compound, symmetry, case, method, remark, result, lab value
TiO₂, C2/m, -, r2SCAN meta-GGA, -, B/G ratio 2.52; speed of sound (longitudinal) 8.09 km s⁻¹; S-wave velocity V_S 4.12 km s⁻¹; Debye-averaged speed of sound 4.62 km s⁻¹; Debye temperature 619 K; theoretical minimum κ_L 1.8 W m-1 K-1, "TiO2 (phase not stated): transverse speed of sound 5.13 km/s (298 K); TiO2 (rutile, P42/mnm): longitudinal speed of sound 9.21 km/s (isotropic polycrystalline average), Debye temperature 781 K (from elastic constants, averaged acoustic velocities)"
α-ZnP₂O₆ (010), C2/c, "outermost layer 2 O, subsurface Zn, from the bulk band edges", HSE06 hybrid DFT, -, surface ionization potential 11.2 eV, -
PbCd₃TeSSe₂, Cm, -, r2SCAN meta-GGA, -, ρ_calc 5.839 g/cc; mean nearest-neighbor separation 2.665 Å; cell parameter a 8.563 Å; b 9.024 Å; lattice parameter c 6.391 Å; interaxial angle β in the conventional cell 96.85 degrees, -
Ba0.75Sr0.25Cu2O2, I41/amd, random alloy, r2SCAN meta-GGA, -, mixing enthalpy ΔH_mix 2.2 meV atom⁻¹; regular-solution coefficient of the mixing energy 0.059 eV per shared site; ρ_calc 5.90 g/cc; relative excess volume V^E/V_Vegard 0.1 %, -
Y₂TiPd₉, P4/mmm, -, r2SCAN meta-GGA, -, unscreened free-carrier plasma energy ħω_p 3.79 eV; first (lowest) plasmon energy 9.48 eV; solar absorptance of an opaque sample 46 %; luminous transmittance T_lum for a 10 nm thin film 20 %; spectral extent of optical hyperbolicity 0.00 eV; mean imaginary dielectric constant ε₂ due to interband transitions at wavelengths of 800 to 2500 nm 14, -
monoclinic Nb₆C₅, -, -, PET-OMAD-S (machine-learned potential), -, formation energy -0.7 eV/atom, -
NaAuC₂, P4/mmm, -, r2SCAN meta-GGA, -, hole effective mass in the ab plane 0.88 mₑ; hole eff. mass (c direction) 0.78 mₑ, -
NH₄Zn(NH₃)PO₄, P2₁/c, -, r2SCAN+rVV10, -, formation energy relative to the convex hull 0.0 meV atom⁻¹; E_coh per atom 4.03 eV/atom; ρ_calc 2.53 g/cc, -
PbThI6, P-31c, -, r2SCAN+rVV10 shifted to the HSE06 gap, -, refractive index perpendicular to the c axis at 589 nm 2.49; n_c(589 nm) 2.52, -
Ba₂Ni₇F₁₈, P1̄, -, r2SCAN+U and HSE06, -, optical dielectric constant 2.44; ionic dielectric constant 4.46; refractive index n 1.56; birefringence δ 0.020; sub-bandgap reflectance 0.048; electronic contribution to the polarizability 25.8 Å³ per formula unit, -
MnTeSe₄, C2/m, calculated at 300 K, r2SCAN+rVV10, -, "median group velocity of heat-carrying phonons along the direction of highest thermal conductivity 1.6 km s⁻¹; median τ_ph (heat carriers, highest-κ direction) 11 ps", -
MgCr₃S₄, C2/c, -, r2SCAN meta-GGA, -, ρ_calc 3.78 g/cc; energy above the convex hull of competing phases 57 meV atom⁻¹; E_coh per atom 4.03 eV/atom, -
La₆As₂PS₃, C2/m, -, r2SCAN+rVV10, -, occupied As 4p band centre relative to E_F -2.52 eV; P 3p orbital occupancy per atom 3.8; occupied P 3p band centre relative to E_F -2.61 eV; S 3p orbital occupancy per atom 4.6; occupied S 3p band centre relative to E_F -4.45 eV, -
LiGdCu₂Sb₂, P3̄m1, -, r2SCAN meta-GGA, the magnetic order is undecided, maximum local moment m_max 7.06 μB; magnetic polarization J 0.69 T; modulus of the electron spin polarization P(E_F) 60 %; E(lowest non-FM order) − E(FM) 3 meV per magnetic atom, -
Zn₄Se₃S, R3m, -, r2SCAN + spin-orbit coupling, -, intrinsic a-axis thermopower at 900 K -646 μV/K; thermoelectric power of the undoped crystal parallel to the c axis at 900 K -974 μV/K, -
BiIrBr6, C2, -, r2SCAN+rVV10, -, m_e* at 9° from [101] 0.74 mₑ; effective electron mass in the b direction 2.7 mₑ; m_e* at 7° from [101̄] 3.5 mₑ, -
Ta₂Ru₃Co₃, P4mm, "substitutional Pt on the Co site (PtCo) (next to 4 Co, 4 Ru and 4 Ta), 1-in-12 replacement", TM, -, N(E) within ~0.4 eV of E_F 1.030 states/eV per atom, -
Nb₄NiGe, I422, spin-orbit: if heavy, "phonons alone in r2SCAN, at 300 K", -, "ρ_ph(300 K) 91.27 μΩ cm; electronic mean free path ℓ at room temperature from r²SCAN, with any spin–orbit coupling correction included 2.2 nm", -
C₆H₇ClIN, Pca2₁, -, r2SCAN+rVV10, -, formation energy relative to the convex hull 182 meV atom⁻¹; E_coh per atom 4.53 eV/atom; ρ_calc 1.99 g/cc; formation energy per atom including spin-orbit coupling -0.141 eV/atom, -
AlPSe3S, P1, -, r2SCAN+rVV10 and r2SCAN, signs depend on the cell's orientation, piezoelectric constant d21 -0.6 pC/N; piezoelectric constant d22 0.6 pC/N; piezoelectric constant d23 -0.2 pC/N; piezoelectric constant d24 0.8 pC/N; piezoelectric constant d25 -1.1 pC/N; piezoelectric constant d26 0.2 pC/N, -
In₂AlAsSb₂, P1, -, HSE12, -, calculated band gap 1.0 eV, -
Zr₃NiIr₂InGa₂, Amm2, -, r2SCAN meta-GGA, -, ρλ figure of merit along the worst transport axis 70.8 ×10⁻¹⁶ Ω m², -
Ce₃AlCrS₇, P6₃, -, r2SCAN meta-GGA, -, zz component of the Al electric-field-gradient tensor in its principal axis system -0.37 ×10²¹ V/m²; Al quadrupolar asymmetry parameter η_Q 0.00; Al NQCC (absolute value) 1.33 MHz; highest pure quadrupole resonance frequency of aluminum 0.398 MHz; zz component of the Cr electric-field-gradient tensor in its principal axis system 0.58 ×10²¹ V/m²; Cr quadrupolar asymmetry parameter η_Q 0.00, -
GeO2, -, "neutral O vacancy, α-quartz, charge 0", RPA+ on HSE06's orbitals, this method missed its lab check, formation energy referenced to half an isolated O₂ molecule 3.59 eV, -
perovskite NaMgH₃, -, -, r2SCAN meta-GGA, -, ρ_calc 1.52 g/cc; energy above the convex hull of competing phases -16 meV atom⁻¹; E_coh per atom 2.26 eV/atom, -
Cd₄Hg₃S₅Se₂, Cm, -, HSE06 hybrid DFT, -, calculated largest energy gap near the Fermi level 0.740 eV; calculated energy gap between occupied and unoccupied states 0.740 eV, -
BaZrNbSe₅, P1̄, -, "PET-OMat, harmonic, on a structure that the potential relaxed and DFT didn't", -, "lowest Γ-point optical phonon frequency from a machine-learned potential (negative if imaginary) 14 cm-1; ω_max(Γ) (MLIP, no LO-TO splitting) 328 cm-1; lowest phonon frequency at cell-doubling wavevectors from a machine-learning potential (negative if imaginary) -2 cm-1; MLIP maximum phonon frequency 328 cm-1", -
Ca₂RhSi, R3m, -, r2SCAN+rVV10, -, Rh 4d orbital occupancy per atom 8.7; occupied Rh 4d band centre relative to E_F -2.79 eV; Si 3p orbital occupancy per atom 3.3; occupied Si 3p band centre relative to E_F -2.96 eV, -
Cs₂KCoCl₆, Immm, -, r2SCAN+U+rVV10, -, root-mean-square displacement of cesium atoms along a at 298 K 0.178 Å; u_rms(Cs) along b at 298 K 0.181 Å; rms thermal displacement of Cs atoms parallel to c at 298 K 0.177 Å; root-mean-square displacement of potassium atoms along a at 298 K 0.130 Å; u_rms(K) along b at 298 K 0.131 Å; rms thermal displacement of K atoms parallel to c at 298 K 0.130 Å, -
ZnO, P6₃mc, -, r2SCAN + spin-orbit coupling, "The undoped crystal's own electrons and holes change the coefficient by 10 μV/K or more up to 10¹⁸ per cm³ at 900 K, and the second set's often at heavier doping and lower temperature too. Those values hang on the gap, and on giving electrons and holes the same relaxation time. r2SCAN usually makes a gap too narrow. HSE06 gives these bands a gap of 2.45 eV", number density of carriers of each sign without doping at 900 K 5.3e+16 per cm³, -
C6H4S4, P21/c, -, rVV10, without LO-TO splitting, highest phonon wavenumber at q = 0 (without LO–TO splitting) 3140 cm-1, -
Ba₂Cd₂O₂TeSe, P3m1, -, r2SCAN+rVV10, -, formation energy relative to the convex hull 4 meV atom⁻¹; E_coh per atom 4.07 eV/atom; ρ_calc 5.81 g/cc; formation energy per atom including spin-orbit coupling -1.819 eV/atom, -